Calculations on gallium antimonide-I with SevenNet-0 (machine-learned potential) yield a unit cell volume (Z = 4) of 240.4 Å³.
Calculations on the iron platinum nickel silicide FePtNiSi3 (Pmm2) with GGA-PBEsol yield a unit cell volume of 80.81 Å³, a number of formula units Z of 1 and a volume per atom of 13.47 Å³.